DFT results

Calculations on Y$_4$SbAsS$_2$ (P2/m, monoclinic) with r²SCAN yield a shear modulus G of 52.7 GPa, an elastic modulus of 130 GPa, a lateral contraction ratio ν of 0.23, a ρ$_{calc}$ of 5.29 g cm⁻³, a bulk modulus (K) of 81.8 GPa and a Ranganathan–Ostoja-Starzewski anisotropy index of 0.75. Calculations on CaAl$_2$As$_2$O$_7$ (R32, rhombohedral) with r²SCAN yield a shear modulus G of 30 GPa and an elastic modulus of 79 GPa. With r²SCAN, we obtain for Zr$_6$PdGa (Pm-3, cubic) a shear modulus G of 41.2 GPa, an elastic modulus of 110 GPa, a lateral contraction ratio ν of 0.33, a ρ$_{calc}$ of 7.31 g cm⁻³, a bulk modulus (K) of 108 GPa and a Ranganathan–Ostoja-Starzewski anisotropy index of 0.42. Calculations on CsRb$_2$PdF$_5$ (P4/mbm, tetragonal) with r²SCAN yield a shear modulus G of 13.6 GPa, an elastic modulus of 35.3 GPa, a lateral contraction ratio ν of 0.29, a ρ$_{calc}$ of 4.60 g cm⁻³, a bulk modulus (K) of 28.4 GPa and a Ranganathan–Ostoja-Starzewski anisotropy index of 0.07. With r²SCAN, we obtain for Sc$_5$Co$_4$Ag (P4/mmm, tetragonal) a shear modulus G of 56.6 GPa, an elastic modulus of 142 GPa, a lateral contraction ratio ν of 0.25, a ρ$_{calc}$ of 5.74 g cm⁻³, a bulk modulus (K) of 94.7 GPa and a Ranganathan–Ostoja-Starzewski anisotropy index of 0.03. Calculations on Hf$_3$Te$_4$S$_2$ (P3m1, trigonal) with r2SCAN+rVV10 yield a shear modulus G of 21.9 GPa, an elastic modulus of 53.1 GPa, a lateral contraction ratio ν of 0.21, a ρ$_{calc}$ of 7.34 g cm⁻³, a bulk modulus (K) of 26.8 GPa and a Ranganathan–Ostoja-Starzewski anisotropy index of 2.5. With r2SCAN+U, we obtain for Ti$_5$Ge$_3$O$_{16}$ (P-4m2, tetragonal) a shear modulus G of 65.5 GPa and an elastic modulus of 177 GPa. Calculations on CuAl5 (Cmcm) with r²SCAN yield a shear modulus G of 55 GPa and an elastic modulus of 138 GPa.